Formula & Functional & Volume of the unit cell (Z = 4) [Å³] & Volume per atom [Å³] \\
\hline
rock-salt SrSe & r²SCAN & 247.0 & 30.88 \\